First-principles data

Calculations on As1 Ga2 Sb1 in Imm2, No. 44 with r²SCAN yield a unit cell volume of 871.2 Å³ and a number of atoms in the cell of 32.